Calculated properties

Formula, Space group, System, Theory, Remark, Result
AlCdAgTe3, "Cm, no. 8", "Cd_Ag, growth conditions most conducive to defect formation", r2SCAN+rVV10 with HSE06 band edges, -, defect formation energy of the +1 charge state for EF at the valence band edge -0.24 eV; defect formation energy of the 0 charge state for EF at the valence band edge 1.07 eV; defect formation energy of the -1 charge state for EF at the valence band edge 2.81 eV
AlPd2Hf2Sb, "I-42d, no. 122", "Te_Sb, growth conditions most conducive to defect formation", r2SCAN with HSE06 band edges, -, defect formation energy of the +1 charge state for EF at the valence band edge 0.44 eV; defect formation energy of the 0 charge state for EF at the valence band edge 1.11 eV
ordered Mg0.25Cd0.5Zn0.25Te, "I-4, no. 82", "Al_Zn, growth conditions most conducive to defect formation", r2SCAN+rVV10 with HSE06 band edges, -, defect formation energy of the +1 charge state for EF at the valence band edge -1.14 eV; defect formation energy of the 0 charge state for EF at the valence band edge 0.98 eV; defect formation energy of the -1 charge state for EF at the valence band edge 3.42 eV
zinc-blende Ge0.5Si0.5, -, "Ru_Ge, growth conditions most conducive to defect formation", r2SCAN with HSE06 band edges, further charges may be stable, defect formation energy of the 0 charge state for EF at the valence band edge 2.44 eV; defect formation energy of the -1 charge state for EF at the valence band edge 3.27 eV; defect formation energy of the -2 charge state for EF at the valence band edge 4.39 eV; defect formation energy of the -3 charge state for EF at the valence band edge 6.04 eV
zirconium trisulphide (ZrS3), "Cmcm, no. 63", "O_S, growth environment most conducive to this defect, lattice site 4c (0, 0.72, 0.25)", r2SCAN+rVV10 with HSE06 band edges, -, defect formation energy of the 0 charge state for EF at the valence band edge 1.32 eV
In2BaO4, "P21/c, no. 14", "O_i, growth conditions most conducive to defect formation", r2SCAN with HSE06 band edges, further charges may be stable, defect formation energy of the 0 charge state for EF at the valence band edge 1.71 eV; defect formation energy of the -1 charge state for EF at the valence band edge 3.62 eV; defect formation energy of the -2 charge state for EF at the valence band edge 5.35 eV
BaTeO3, P21/m, "interstitial H, in the growth that favours it most", r2SCAN with HSE06 band edges, -, defect formation energy of the +1 charge state for EF at the valence band edge -1.49 eV; defect formation energy of the -1 charge state for EF at the valence band edge 4.78 eV
ordered In0.125Al0.875N, "Cm, no. 8", "N_Al, 4b site (0.34, 0.25, 0.18), in equilibrium with the compound's decomposition products", r2SCAN with HSE06 band edges, further charges may be stable, defect formation energy of the +2 charge state for EF at the valence band edge 3.88 eV; defect formation energy of the +1 charge state for EF at the valence band edge 4.91 eV; defect formation energy of the 0 charge state for EF at the valence band edge 6.55 eV; defect formation energy of the -1 charge state for EF at the valence band edge 9.16 eV; defect formation energy of the -2 charge state for EF at the valence band edge 13.16 eV
Bi3Ca5F, "I4/mcm, no. 140", "C_Bi, Wyckoff position 8h (0.34, 0.84, 0), at the chemical potential limit most favourable to the defect", r2SCAN+rVV10 with HSE06 band edges, -, defect formation energy of the 0 charge state for EF at the valence band edge 2.39 eV; defect formation energy of the -1 charge state for EF at the valence band edge 2.40 eV
GaInBa2O5, "Imma, no. 74", "Ga_In, growth conditions most conducive to defect formation", r2SCAN with HSE06 band edges, -, defect formation energy of the +2 charge state for EF at the valence band edge 0.98 eV; defect formation energy of the 0 charge state for EF at the valence band edge 0.68 eV
InGa3O6, P-1, "Mg on Ga's site, site 2i at 0.42 0.69 0.82, in the growth that favours it most", r2SCAN with HSE06 band edges, -, defect formation energy of the +1 charge state for EF at the valence band edge 1.79 eV; defect formation energy of the 0 charge state for EF at the valence band edge 1.80 eV; defect formation energy of the -1 charge state for EF at the valence band edge 3.10 eV
CaGaO(BO3), Ccc2, "O vacancy, site 8d at 0.15 0.37 0.73, in the growth that favours it most", r2SCAN with HSE06 band edges, further charges may be stable, defect formation energy of the +2 charge state for EF at the valence band edge -4.72 eV; defect formation energy of the +1 charge state for EF at the valence band edge -0.62 eV; defect formation energy of the 0 charge state for EF at the valence band edge 1.77 eV